With RPBE, we obtain for the (100) surface of Os4GeSi3 (P21) a RPBE adsorption energy of C of 2.62 eV.